First-principles data

tetragonal Cr₃Ir₂Au₂(001) (I4/mmm)
functional: RPBE
remark: on (001), next to Au
barrier to splitting gaseous H2 in RPBE: 1.16 eV
transition-state energy for splitting H2 in RPBE: 1.16 eV
energy of H2's fragments side by side in RPBE: 0.74 eV